{"formula": "tetragonal Pt3Rh", "sg": "P4/mmm", "xc": "r2SCAN meta-GGA", "cell volume per atom [A^3/atom]": 15.0}